Simulation summary

We ran r2SCAN+rVV10 on P4/mmm SrNb4O6(001) on P21/c MoO2(010) and found that its W_sep is 1.71 J/m2, its d_min (film–substrate) is 2.34 Å and its contact potential across the interface is -3.91 eV. We ran r2SCAN+rVV10 on CoAl (110)/SrO-terminated cubic perovskite-structured SrTiO3 (001) (remark: this method failed a lab check: a work of adhesion's change between two substrates) and found that its W_sep is 0.880 J/m2, its W_ad (capped at 2γ_metal) is 0.882 J/m2 and its θ_c is 132 deg. We ran r2SCAN+rVV10 on a TaAs (103)/Sb2AsS2 (20-1) junction (remark: this method failed a lab check: work of separation) and found that its W_sep is 0.48 J/m2. We ran r2SCAN+rVV10 on a MgF2 (110)/cubic CuI (110) junction and found that its W_sep is 0.179 J/m2, its d_min (film–substrate) is 2.43 Å and its interface dipole barrier is 0.0196 eV. When a SrCaSn (100)/ScBO3 (10-11) junction is calculated with r2SCAN+rVV10, the W_sep is 1.07 J/m2, the d_min (film–substrate) is 2.30 Å and the interface dipole barrier is -0.200 eV. We ran r2SCAN+rVV10 on P63/mmc BN(0001) on Fm-3m GeTe(111), fit 2 and found that its W_sep is 0.268 J/m2, its d_min (film–substrate) is 3.36 Å and its interface dipole barrier is -0.199 eV. We ran r2SCAN+rVV10 on a TiCoSb (110)/ScTaO4 (110) junction, fit 2 and found that its W_sep is 1.34 J/m2, its d_min (film–substrate) is 1.91 Å and its interface dipole barrier is 0.661 eV. We ran r2SCAN+rVV10 on P63mc CuI(11-20) on Fd-3m ZnAl2S4(100) and found that its W_sep is 0.59 J/m2, its d_min (film–substrate) is 2.22 Å and its interface dipole barrier is -0.21 eV. When a Ru5Si3 (110)/hexagonal NbN (10-11) junction is calculated with r2SCAN+rVV10, the W_sep is 4.58 J/m2, the d_min (film–substrate) is 2.03 Å and the contact potential across the interface is 1.10 eV. When an Al (100)/ThGe (100) junction is calculated with r2SCAN+rVV10, the W_sep is 1.74 J/m2, the d_min (film–substrate) is 2.53 Å and the contact potential across the interface is 0.55 eV. We ran r2SCAN+rVV10 on Pnma Nb2C(100) on R-3m KSmS2(10-11) (remark: this method failed a lab check: work of separation) and found that its W_sep is 1.42 J/m2. When a Nb4N5 (001)/AlN (10-10) junction is calculated with r2SCAN+rVV10 (remark: this method failed a lab check: work of separation), the W_sep is 1.89 J/m2.